Computed values

| crystal | symmetry | functional | result |
|---|---|---|---|
| RuPdGa2 | P4/mmm | r2SCAN meta-GGA | ε_2^inter(0.5 eV) 7.9; ε_2^inter(0.75 eV) 17; ε_2^inter(1 eV) 17; ε_2^inter(1.25 eV) 18; ε_2^inter(1.5 eV) 23; ε_2^inter(2 eV) 15 |
| Sr2NiPt4Sn3 | P-4m2 | r2SCAN meta-GGA | unscreened plasma frequency 3.51 eV; Fermi-surface rms average of v_F 4.61 ×10⁵ m/s; ρ_0 × λ 19.7 ×10⁻¹⁶ Ω m²; lowest plasma frequency ω_p 1.89 eV; largest principal plasma frequency 4.08 eV; ρ_0λ along the best axis 14.7 ×10⁻¹⁶ Ω m² |
| (10-10)-oriented MoAgAsS surface | P63mc | r2SCAN+rVV10 | work function 4.64 eV |
| scheelite-type praseodymium vanadate | - | derived from first-order quasi-harmonic phonons in HSE06 (with r2SCAN's k-mesh correction) | thermoelastic relaxation strength Δ_TE (HSE06, T = 300 K) 8.26 parts per thousand |
| Cu6SnGe | P-6m2 | r2SCAN meta-GGA | real part of the dielectric function at 633 nm -11; optical dielectric constant (imaginary part, 633 nm) 28 |
| RbBCl3 | Pnnm | r2SCAN+rVV10 shifted to the HSE06 gap | a-axis refractive index at 589 nm 1.69; b-axis refractive index at 589 nm 1.72; index of refraction along c at a wavelength of 589 nm 1.74 |
| CaAu2Ge2 | I4/mmm | PBEsol+D3(BJ) | mean density of states in a window of roughly ±0.2 eV centred on E_F 0.288 states/eV per atom |
| ZrCuGaAl | Pmmm | r2SCAN meta-GGA | absorptive part ε_2 of the interband dielectric function averaged from 800 to 2500 nm 20 |
| AuBrF6 | P21 | r2SCAN+rVV10 | minimum bromine–fluorine bond distance d_min 1.76 Å; minimum gold–fluorine bond distance d_min 1.91 Å |
| BaPb | Cmcm | r2SCAN meta-GGA | elastic modulus c11 53.6 GPa; elastic modulus c12 16.8 GPa; elastic modulus c13 18.0 GPa; elastic modulus c22 45.4 GPa; elastic modulus c23 14.3 GPa; elastic modulus c33 48.1 GPa |
| MgZr4Co2In4 | P2/m | r2SCAN meta-GGA | total magnetic moment per atom 0.04 μ_B/atom |
| ScIrCl6 | C2 | r2SCAN+rVV10 shifted to the HSE06 gap | refractive index in the long-wavelength limit 2.02; optical permittivity ε_opt 4.10; n(589 nm) 2.09; double refraction at long wavelengths 0.080; birefringence Δn at 589 nm 0.098; Abbe's number 21 |